Simulation summary

| Compound | Space group | Method | Result |
|---|---|---|---|
| In2Zr6S | Fm-3m | r²SCAN | shear modulus of elasticity 40.2 GPa; E 107 GPa; negative ratio of transverse to axial strain 0.33; density 6.67 g/cm^3; modulus of hydrostatic compression 105 GPa; universal anisotropy index A^U 0.45 |
| CoPO4 | Pnma | r²SCAN+U | shear modulus of elasticity 56.2 GPa; E 130 GPa; negative ratio of transverse to axial strain 0.16; density 3.82 g/cm^3; modulus of hydrostatic compression 59.9 GPa; universal anisotropy index A^U 0.39 |
| NiAs2O4 | P4_2/mbc | r²SCAN+U | shear modulus of elasticity 31 GPa; E 81 GPa |
| theta-Ga2Cu | - | r²SCAN | shear modulus of elasticity 48 GPa; E 123 GPa |
| GaZn11La | C2/m | r²SCAN | shear modulus of elasticity 53.9 GPa; E 134 GPa; negative ratio of transverse to axial strain 0.24; density 7.45 g/cm^3; modulus of hydrostatic compression 85.5 GPa; universal anisotropy index A^U 0.33 |
| PrFe2GeC | Cmcm | r²SCAN | shear modulus of elasticity 69 GPa; E 172 GPa |
| Au2SrBaP2 | P-3m1 | r²SCAN | shear modulus of elasticity 39.9 GPa; E 99.8 GPa; negative ratio of transverse to axial strain 0.25; density 7.71 g/cm^3; modulus of hydrostatic compression 65.5 GPa; universal anisotropy index A^U 0.27 |
| Ni7Pd3 | C2/m | r²SCAN | shear modulus of elasticity 80 GPa |
| Hf4Sc3N8 | C2/m | r²SCAN | shear modulus of elasticity 168 GPa; E 403 GPa; negative ratio of transverse to axial strain 0.20; density 8.77 g/cm^3; modulus of hydrostatic compression 220 GPa; universal anisotropy index A^U 0.01 |
| SrCo2Si2 | Fddd | r²SCAN | shear modulus of elasticity 42.0 GPa; E 111 GPa; negative ratio of transverse to axial strain 0.32; density 5.12 g/cm^3; modulus of hydrostatic compression 95.8 GPa; universal anisotropy index A^U 1.8 |
| Mg3Cu2S4 | R-3m | r²SCAN | shear modulus of elasticity 49 GPa; E 123 GPa |
| AlCdLa3S7 | P6_3 | r²SCAN | shear modulus of elasticity 27.9 GPa; E 72.1 GPa; negative ratio of transverse to axial strain 0.29; density 4.59 g/cm^3; modulus of hydrostatic compression 56.3 GPa; universal anisotropy index A^U 0.96 |